Simulation summary

* MgZn3O4 (Cm), self-trapped electron: r²SCAN (remark: no self-trapped carrier was found) self-trapping energy 0.00 eV